BaZrO3 (space group I4/mcm), (001) surface, ending in BaO over ZrO2, from the bulk band edges by r²SCAN → surface electron affinity 0.23 eV
KCuO2 (space group Cmcm), (100) surface, 4.5 Å film by GAM → surface electron affinity 2.32 eV
Al3 As1 Ga1 P3(11-20) surface (space group P3m1), 9.7 Å slab by HSE06 → surface electron affinity 3.69 eV
fergusonite LaNbO4(010) surface (space group C2/c), terminated by 2 O, with La beneath, from the bulk band edges by r²SCAN → surface electron affinity 2.83 eV
As2 Ca1 Hg1 Sr1(100) surface (space group Cmc21), 8.7 Å slab by SG4 → surface electron affinity 3.28 eV
Co(C4H6N8)(N3)2(001) surface (space group P-1), N-terminated, with N, N and Co beneath, from the bulk band edges by HSE06 → surface electron affinity 3.74 eV
C8H4ClN2OTl(012) surface (space group P21/c), H-terminated, with TlH2 and C beneath, from the bulk band edges by r2SCAN+rVV10 → surface electron affinity 2.58 eV
K4 Sb2 Zn1(10-10) surface (space group R-3m), 5.1 Å slab by HISS+SOC → surface electron affinity 1.43 eV